Simulation summary

Crystal  Space group  Case  Theory  Remark  Result
orthorhombic InGa<sub>5</sub>P<sub>2</sub>As<sub>4</sub>  Pmm2  Va<sub>As</sub> (q = 0) defect (site 4 of 4), supercell size: 24 atoms  r²SCAN  doubtful  net spin moment of the cell 0.469 μB; largest spin moment on one atom 0.051 μB
Sr2Rh4NiSb3  P-4m2  neutral Sr vacancy, 30-atom cell  HSE  doubtful  net spin moment of the cell 3.322 μB
lithium niobite (LiNbO<sub>2</sub>)  -  W<sub>Li</sub> defect, sublattice concentration 1/8  r2SCAN+D3(BJ)-ATM  -  net spin moment of the cell 1 μB; largest spin moment on one atom 0.760 μB
rhombohedral BaTiO<sub>3</sub>  R3m  Cu<sub>Ti</sub> defect, sublattice concentration 1/9  GGA-PBEsol  -  net spin moment of the cell 2.998 μB; largest spin moment on one atom 0.888 μB